DFT results

## cubic perovskite barium metagermanate
PBE results
unit-cell volume: 63.15 Å³
number of formula units Z: 1

## cubic B<sub>4</sub>AsN<sub>3</sub> (space group #215)
LDA results
unit-cell volume (Z = 1): 59.80 Å³

## RuSe2 (space group P42/mnm)
GAM results
unit-cell volume (6 atoms): 127.6 Å³

## Zr4ZnP (space group P4/mcc)
r2SCAN results
unit-cell volume: 231.0 Å³
number of atoms in the cell: 12

## orthorhombic HfTiN (space group #65)
MACE-MPA-0 (machine-learned potential) results
unit-cell volume (12 atoms): 167.5 Å³

## Hg2Zn3CdS2Se4 (space group P1)
Stillinger-Weber (force field) results
unit-cell volume (12 atoms): 291.4 Å³

## tetragonal Co<sub>2</sub>Ni<sub>3</sub> (space group #139)
PET-OMat-S (machine-learned potential) results
unit-cell volume (10 atoms): 108.0 Å³

## hexagonal Nd<sub>3</sub>Ga<sub>3</sub>Ge<sub>2</sub>O<sub>10</sub>S<sub>3</sub> (space group #190)
vdW-DF3-opt2 results
unit-cell volume (Z = 2): 644.3 Å³